formula  space group  theory  result
CdIn₂SiTe₄  I4̄2m  r2SCAN  calculated minimum direct band gap 0.27 eV
Mg₆Ag₁₀Ga intermetallic  P3̄1m  r2SCAN  unscreened Drude plasma frequency ħω_p 6.61 eV; energy of the lowest-lying plasmon 8.19 eV; plasmonic quality factor −ε_1/ε_2 at 633 nm 1.3; solar absorptivity of the opaque material 17 %; visible light transmittance of a 10 nm film 28 %; hyperbolic window width 0.00 eV
Ti2CrPd  P4/mmm  r2SCAN  unscreened plasma frequency 4.38 eV; root mean square (RMS) electron velocity on the Fermi surface 4.20 ×10⁵ m/s; λ × ρ_0 11.7 ×10⁻¹⁶ Ω m²; lowest plasma frequency ω_p 3.14 eV; highest plasma frequency ω_p in any direction 4.89 eV; ρλ product along the best axis 9.66 ×10⁻¹⁶ Ω m²
Y₅RhAg₄ intermetallic  P4/mmm  r2SCAN  calculated energy band gap 0.00 eV
iron vanadium oxide (Fe₂V₂O₇)  C2/m  r2SCAN+U  antiferromagnetic transition temperature 22 K; mean-field critical temperature 34 K; asymptotic Curie temperature 23 K; bandwidth of the spin-wave dispersion 8.0 meV; maximum spin wave speed c_max 0.83 km/s; min. magnon speed 0.50 km/s
Hf₄MnRu₃ intermetallic  Pmmm  r2SCAN  product of resistivity and electron mean free path along the least favourable axis 21.3 ×10⁻¹⁶ Ω m²; spin polarization P of the electric current 3 %
LiCrBr4  P2/m  r2SCAN+U+rVV10  average electron effective mass 2.80 m₀
sodium silver manganese bromide (NaAgMnBr₄)  Imma  r2SCAN+U+rVV10  Ag 4d PDOS per atom integrated over occupied states 9.9; mean energy of the filled silver 4d states measured from the valence band edge -1.98 eV; Mn 3d PDOS per atom integrated over occupied states 5.2; mean energy of the filled manganese 3d states measured from the valence band edge -3.56 eV; Br 4p PDOS per atom integrated over occupied states 5.6; mean energy of the filled bromine 4p states measured from the valence band edge -2.30 eV